DFT results

r²SCAN+rVV10 gives CdI2-type cobalt(IV) oxide a calculated least direct gap of 0.24 eV.
HSE06 predicts that Li3RhO3 (space group P-1) has a calculated least direct gap of 3.57 eV.
r²SCAN+U+rVV10 gives K3Mo2Cl9 (space group R3) a calculated least direct gap of 3.54 eV.
HSE06 predicts that orthorhombic SrBaOI$_2$ (space group Ima2) has a calculated least direct gap of 4.29 eV.
HSE06 predicts that orthorhombic ZrAc$_2$S$_5$ (space group Pbam) has a calculated least direct gap of 1.05 eV.
HSE06 gives orthorhombic PtBiTeCl (space group Pca2$_1$) a calculated least direct gap of 0.96 eV.
r2SCAN gives orthorhombic caesium beryllium phosphate (space group Pnma) a calculated least direct gap of 6.06 eV.
HSE06 predicts that hexagonal SnNaP (space group P6$_3$mc) has a calculated least direct gap of 1.74 eV.
HSE06 gives Mg2ZnP2 (space group P3m1) a calculated least direct gap of 2.12 eV, a density of 3.18 g/cm³ and an energy above competing phases of 12 meV/atom.
r2SCAN gives monoclinic Pb$_2$BO$_3$F (space group Cm) a calculated least direct gap of 4.20 eV.
HSE06 predicts that tetragonal SnGa$_2$I$_2$ (space group I$\bar{4}$m2) has a calculated least direct gap of 0.73 eV.
HSE06 gives Rb2AlTi2BO8 (space group P3) a calculated least direct gap of 6.03 eV.